Simulation summary

With DFT-PBE, we obtain for cubic calcium titanium trioxide a cell volume (Z = 1) of 58.69 Å³ and a volume per atom of 11.74 Å³.

Calculations on K2Mg2Si2O7 (P-31m) with DFT (LDA) yield a cell volume (Z = 1) of 142.5 Å³ and a volume per atom of 10.96 Å³.

Calculations on BaAsH (P21/m) with PET-OMat-S (machine-learned potential) yield a cell volume of 161.0 Å³ and a number of formula units Z of 2.

With SOGGA11, we obtain for platinum zinc antimonide (Pt3ZnSb2) (Cmcm) a cell volume of 468.2 Å³, a number of atoms in the cell of 24 and a volume per atom of 19.51 Å³.

With DFT (r2SCAN), we obtain for the Cu-Zr-In compound Cu2ZrIn (Fm-3m) a cell volume of 260.5 Å³, a number of formula units Z of 4 and a volume per atom of 16.28 Å³.

With MACE-MPA-0 (machine-learned potential), we obtain for GeSi2C2Sn (Imm2) a cell volume (12 atoms) of 182.9 Å³ and a volume per atom of 15.24 Å³.

With r2SCAN+rVV10, we obtain for K2SrCd2Se4 (C2/m) a cell volume of 536.0 Å³ and a number of formula units Z of 2.

Calculations on iron(II) metasilicate (FeSiO3) (Pmma) with rev-vdW-DF2 (remark: doubtful: it relaxed to a cell whose proportions differ from the given one's by over 8%) yield a cell volume of 123.8 Å³, a number of formula units Z of 2 and a volume per atom of 12.38 Å³.

With DFT (r2SCAN), we obtain for yttrium tantalum carbide (YTaC2) (R-3m) a cell volume (hexagonal axes) of 157.8 Å³ and a number of atoms in the cell of 12.

With DFT-PBEsol, we obtain for LaTa3O9 (C2/m) a cell volume (52 atoms) of 730.3 Å³.

Calculations on Ti5As3 (Pnma) with DFT (r2SCAN) yield a cell volume (32 atoms) of 511.0 Å³ and a volume per atom of 15.97 Å³.

Calculations on tantalum tungsten carbide (TaW4C5) (P-6m2) with DFT-PBEsol yield a cell volume (Z = 1) of 105.0 Å³.

With HSE06+D3(BJ), we obtain for R-Nb2O5 (C2/m) a cell volume of 191.3 Å³ and a number of atoms in the cell of 14.

Calculations on PtGeSe (P213) with DFT (r2SCAN) yield a cell volume (12 atoms) of 222.7 Å³ and a volume per atom of 18.56 Å³.

With DFT (r2SCAN), we obtain for magnesium cadmium sulfide (MgCdS2) (P3m1) a cell volume of 96.14 Å³ and a number of atoms in the cell of 4.

With r2SCAN+D4, we obtain for zirconium niobium iodide (ZrNbI5) (P1) a cell volume (14 atoms) of 484.4 Å³.